When K2TaNbO6 (space group P4mm) is calculated with SevenNet-l3i5+D3(BJ) (machine-learned potential), the cell volume V is 130.8 Å³ and the number of atoms in the cell is 10.
When Ba2CuCrF8 (space group Fmmm) is calculated with PET-OMat-S (machine-learned potential), the conventional cell volume is 835.1 Å³, the number of formula units Z is 4 and the volume per atom is 17.40 Å³.
When SrSeS (space group No. 9) is calculated with DFT-LDA, the unit-cell volume (Z = 4) is 304.4 Å³.
We ran r²SCAN on Pb$_{2}$In$_{2}$LuLi$_{3}$ (space group No. 47) and found that its volume of the conventional unit cell (Z = 1) is 188.4 Å³.
When Al$_{2}$VTi (space group No. 123) is calculated with GGA-PBE, the volume of the conventional unit cell is 60.90 Å³ and the number of atoms in the cell is 4.
We ran GGA-PBE on B2 IrY and found that its volume of the unit cell is 40.40 Å³, its number of atoms in the cell is 2 and its volume per atom is 20.20 Å³.
When InGd$_{3}$ (space group No. 221) is calculated with r²SCAN, the volume of the conventional unit cell is 116.7 Å³ and the number of formula units Z is 1.
We ran GGA-PBEsol on InAl3PSb3 (space group Pm) and found that its cell volume V is 224.9 Å³, its number of atoms in the cell is 8 and its volume per atom is 28.12 Å³.